RbLiCl2 (P4/nmm), +2.4% uniaxial strain along [001], other dimensions held by PBEsol (remark: without LO-TO splitting) => top zone-centre optical mode 382 1/cm
ReSrF6 (#225) by r2SCAN => valence-band separation E_v1 − E_v2 within the VBM spin channel 0.00 eV